Q: What does PBEsol+DMFT give for Mo substituting for Ti (next to 8 Al and 4 Ti) in Ti3InAl2 (P4/mmm) (1 in 12)?
A: The long-time d-shell moment in the paramagnet (maximum over sites) is 0.343 μ_B and the largest instantaneous d-shell moment m_inst is 1.739 μ_B.

Task: estimate the r2SCAN meta-GGA result for LaAgZnF₆ (P4₂nm, #102).
Answer: hydrostatic pressure coefficient of the energy gap -27.0 meV/GPa, calculated hydrostatic deformation potential of the gap (dE_g/dlnV) 1.95 eV, calculated slope of the minimum direct gap vs. ln(V/V_0) 2.05 eV and hydrostatic bulk modulus 72.0 GPa

Task: estimate the DFT (PBEsol) result for BaRuP (P4/nmm, #129).
Answer: average DOS within approximately ±0.2 eV of the Fermi level 0.666 states/eV per atom, Hill-averaged shear modulus G_H 21.65 GPa, Hill-averaged Young's modulus 54.40 GPa, C11 130.0 GPa, C12 37.53 GPa and C13 12.62 GPa

Q: What does r2SCAN+rVV10 give for non-crystalline (SnO₂)₀.₇₃₃(SiO₂)₀.₂₂(Ga₂O₃)₀.₀₄₇ (remark: a learned potential made the glass; this method failed its lab check; its conductivities tend to be low)?
A: The κ_AF(300 K) is 0.661 W/m·K and the D_th at 300 K is 0.293 mm²/s.